Task: estimate the mBEEF result for TaV$_2$Fe$_3$ (P4/mmm, No. 123).
Answer: theoretical bandgap 0.00 eV

Task: estimate the PBEsol result for Na$_3$PTe$_4$ (I$\bar{4}$3m, No. 217).
Answer: theoretical bandgap 0.00 eV

Task: estimate the HSE06 result for ZnWN$_2$ (P3m1, No. 156).
Answer: theoretical bandgap 0.51 eV

Q: What does HSE06 give for PdSBr2 (P-1)?
A: The theoretical bandgap is 2.14 eV.

Task: estimate the HSE06 result for Zn$_2$SnTe$_4$ (Fmm2, No. 42).
Answer: theoretical bandgap 1.15 eV

Q: What does HSE06 give for Zr$_4$SiGe$_3$Te$_2$Se$_2$ (Fmm2, No. 42)?
A: The theoretical bandgap is 0.00 eV.

Task: estimate the r2SCAN result for a (0001)-oriented surface of Pt$_7$Pd$_2$ (P$\bar{3}$1m, No. 162) (20.3 Å slab).
Answer: theoretical bandgap 0.00 eV

Task: estimate the HSE06 result for NaScMo2O8 (P-3m1).
Answer: theoretical bandgap 5.20 eV